Calculated properties

Ca₃C₁₆I₂ (R-3m, no. 166) by r²SCAN+rVV10, for its lowest face -> surface energy 0.10 J/m², work function 3.20 eV